Computed values

single-layer bismuth selenide/arsenic (0001) interface by r2SCAN+rVV10 => unrelaxed work of separation 0.273 J/m², spacing 3.26 Å, work function of the contact 4.25 eV, change of vacuum level on adding the sheet 0.451 eV
single-layer tungsten disulfide/iridium (111) interface by r2SCAN+rVV10 => unrelaxed work of separation 1.252 J/m², spacing 2.311 Å, work function of the contact 5.600 eV, change of vacuum level on adding the sheet -0.945 eV
single-layer gallium telluride/niobium diselenide interface by r2SCAN+rVV10 => unrelaxed work of separation 0.265 J/m², spacing 3.51 Å, work function of the contact 5.80 eV, change of vacuum level on adding the sheet -0.658 eV
monolayer PtS2 on Bi(01-12) by r2SCAN+rVV10 => unrelaxed work of separation 0.380 J/m², spacing 3.31 Å, work function of the contact 4.20 eV
single-layer antimony telluride/antimony (01-12) interface by r2SCAN+rVV10 => unrelaxed work of separation 0.364 J/m², work function of the contact 4.228 eV, change of vacuum level on adding the sheet 0.066 eV
monolayer WSSe (Se side down) on Ru(11-20) by r2SCAN+rVV10 => unrelaxed work of separation 1.44 J/m², spacing 2.31 Å, work function of the contact 4.43 eV, change of vacuum level on adding the sheet 0.570 eV
single-layer tungsten diselenide/molybdenum disilicide (110) interface by r2SCAN+rVV10 => unrelaxed work of separation 0.664 J/m², spacing 2.90 Å, work function of the contact 4.16 eV, change of vacuum level on adding the sheet -0.102 eV
single-layer lead iodide/titanium diselenide interface by r2SCAN+rVV10 => unrelaxed work of separation 0.195 J/m², spacing 3.537 Å, work function of the contact 5.511 eV, change of vacuum level on adding the sheet -0.139 eV
single-layer indium monoselenide/nickel disilicide (111) interface by r2SCAN+rVV10 => unrelaxed work of separation 0.295 J/m², spacing 3.133 Å, work function of the contact 4.713 eV, change of vacuum level on adding the sheet -0.132 eV
single-layer tin disulfide/Cu3Au (111) interface by r2SCAN+rVV10 (remark: the sheet didn't stay whole) => unrelaxed work of separation 1.47 J/m², spacing 2.06 Å, work function of the contact 4.78 eV, change of vacuum level on adding the sheet 0.353 eV
single-layer platinum disulfide/Ti2CCl2 interface by r2SCAN+rVV10 => unrelaxed work of separation 0.256 J/m², spacing 3.37 Å, work function of the contact 4.45 eV, change of vacuum level on adding the sheet 0.294 eV
single-layer platinum diselenide/titanium ditelluride interface by r2SCAN+rVV10 => unrelaxed work of separation 0.292 J/m², spacing 3.354 Å, work function of the contact 5.025 eV, change of vacuum level on adding the sheet 0.001 eV
single-layer titanium trisulfide/magnesium (0001) interface by r2SCAN+rVV10 (remark: the sheet didn't stay whole) => unrelaxed work of separation 6.314 J/m², spacing 1.799 Å, work function of the contact 3.904 eV, change of vacuum level on adding the sheet 0.892 eV
single-layer molybdenum disulfide/Ta2Se interface by r2SCAN+rVV10 => unrelaxed work of separation 0.361 J/m², spacing 3.275 Å, work function of the contact 3.754 eV, change of vacuum level on adding the sheet 0.638 eV
monolayer antimonene on Ir(110) by r2SCAN+rVV10 (remark: the sheet didn't stay whole) => unrelaxed work of separation 3.653 J/m², spacing 1.984 Å, work function of the contact 4.926 eV
monolayer PtTe2 on Ag(110) by r2SCAN+rVV10 => unrelaxed work of separation 0.961 J/m², spacing 2.502 Å, work function of the contact 4.178 eV, change of vacuum level on adding the sheet 0.314 eV
monolayer HfS2 on 1T-TaS2 by r2SCAN+rVV10 => unrelaxed work of separation 0.259 J/m², spacing 3.25 Å, work function of the contact 5.20 eV, change of vacuum level on adding the sheet 0.0792 eV
single-layer antimony telluride/purple plague (111) interface by r2SCAN+rVV10 => unrelaxed work of separation 0.803 J/m², spacing 2.722 Å, work function of the contact 4.445 eV